DFT results

* K1 Na1 Rb1 Sb1 (P-3m1, #164): PBEsol volume of the conventional unit cell 307.6 Å³, number of atoms in the cell 8
* Hf2 Te5 (P21/m, #11): r2SCAN+rVV10 cell volume (70 atoms) 2114 Å³, volume per atom 30.20 Å³
* PtPdNiAl (Pmmm): PBEsol unit-cell volume (Z = 1) 53.02 Å³
* Pb4 Se5 Sn1 (I4/mmm, #139): PBEsol unit cell volume (Z = 2) 570.7 Å³, volume per atom 28.54 Å³
* Bi1 Hf6 N2 (C2221, #20): r2SCAN cell volume V (36 atoms) 640.8 Å³
* Mo3 Ta4 (I4/mmm, #139): EAM (force field) unit-cell volume (Z = 2) 236.7 Å³
* ScN (P63/mmc): MACE-MPA-0 (machine-learned potential) unit cell volume (Z = 2) 53.54 Å³
* Ba1 N1 Ni1 (Pnma, #62): r2SCAN unit cell volume 244.0 Å³, number of atoms in the cell 12
* Cu2 Mg1 O4 (I41/a, #88): r2SCAN conventional cell volume (28 atoms) 268.2 Å³
* Mo1 Ni1 Si1 (Imma, #74): PET-OMat-S (machine-learned potential) unit cell volume 149.0 Å³, number of atoms in the cell 12
* La2ZnAl3 (Fmmm): r2SCAN unit-cell volume (Z = 8) 1174 Å³
* Mo3 Nb2 (Fmmm, #69): PET-OMat-S (machine-learned potential) volume of the unit cell (20 atoms) 334.1 Å³
* Cd1 Mn1 Sn1 (P4/nmm, #129): rVV10 (remark: not the ground state) cell volume (Z = 2) 128.2 Å³
* Ag1 Mg1 O2 (Cmmm, #65): r2SCAN unit cell volume 177.0 Å³, number of atoms in the cell 16
* Mg1 Mn1 Pb1 (P4/nmm, #129): r2SCAN unit cell volume 132.1 Å³, number of formula units Z 2, volume per atom 22.01 Å³
* Li2 Mo1 O3 S1 (Pmn21, #31): r2SCAN+rVV10 volume of the unit cell (Z = 2) 225.1 Å³
* diopside (CaMgSi2O6) (C2/c): LDA unit cell volume (40 atoms) 423.2 Å³
* Mo2 Nb1 Ni2 Ti7 (I4mm, #107): HSE06 volume of the unit cell 367.6 Å³, number of formula units Z 2, volume per atom 15.32 Å³
* Hf2 La1 Na1 O6 (Amm2, #38): r2SCAN volume of the unit cell 271.5 Å³, number of formula units Z 2, volume per atom 13.57 Å³
* S1 Se2 Y2 (Immm, #71): r2SCAN volume of the conventional unit cell (10 atoms) 279.4 Å³, volume per atom 27.94 Å³
* Ba1 Pb2 Te3 (Immm, #71): r2SCAN unit cell volume 456.3 Å³, number of atoms in the cell 12
* Co6 Mn1 Ti1 (P4/mmm, #123): BEEF-vdW (remark: doubtful) unit cell volume (8 atoms) 92.95 Å³
* Ge1 O4 Si1 (Cmmm, #65): vdW-DF-cx unit cell volume 106.1 Å³, number of atoms in the cell 12
* cubic perovskite CaNbO3 (Pm-3m): PBE volume of the conventional unit cell 65.06 Å³, number of formula units Z 1, volume per atom 13.01 Å³